Calculated properties

crystal & space group & method & cell volume [Å³] & number of formula units Z & volume per atom [Å³] \\
\hline
Gd(NO₃)(OH)₂ & P2₁, no. 4 & r2SCAN+rVV10 & 176.2 & 2 & 9.790 \\